First-principles data

Calculations on the neutral point defect Va_O in orthorhombic strontium metavanadate (Pnma) (site 4c at 0.28 0.25 0.28, O-rich) with r2SCAN yield a change of net moment of 0.0 μB.

Calculations on a neutral Si vacancy in BeSiAsP (Cc) (Si-rich) with r2SCAN (remark: ends as As on Si's site beside a vacancy of As) yield a change of net moment of 0.0 μB.

With r2SCAN, we obtain for the neutral point defect v_Gd in tetragonal GdKNaO5Ta (P4/nmm) (Gd-rich) a change of net moment of -8 μB.

Calculations on the neutral point defect v_Ca in tetragonal Ca4O5Zn (I4) (Ca-rich) with r2SCAN yield a change of net moment of 0.0 μB.

With r2SCAN, we obtain for the neutral point defect v_Cr in Heusler CrRu2Sn (Cr-rich) (remark: ends as Ru on Cr's site beside a vacancy of Ru) a change of net moment of 4.4 μB.

Calculations on the neutral point defect v_Ge in chalcopyrite BeGeP2 (Ge-rich) with r2SCAN (remark: ends as P on Ge's site beside a vacancy of P) yield a change of net moment of 0.0 μB.

Calculations on the neutral point defect v_Si in H-type lanthanum pyrosilicate (P-1) (site 2i at 0.23 0.4 0.61, Si-rich) with r2SCAN yield a change of net moment of 0.0 μB.

Calculations on the neutral point defect v_Ni in LTO La2NiO4 (Ni-rich) with r2SCAN+U yield a change of net moment of 0.0 μB.

With r2SCAN+U, we obtain for a neutral F vacancy in Mn2VF6 (P42/mnm) (site 4f at 0.3 0.3 0, F-rich) a change of net moment of 1 μB.

With r2SCAN+U, we obtain for the neutral point defect Va_O in triclinic O14P4SrV2 (P-1) (site 2i at 0.2 0.44 0.65, O-rich) a change of net moment of 0.0 μB.